Calculated properties

Task: estimate the GGA-PBEsol result for Au₂ZnSiS₃Se [#8] (remark: doubtful: it relaxed to a cell whose proportions differ from the given one's by over 8%).
Answer: unit cell volume 334.9 Å³ and number of formula units Z 2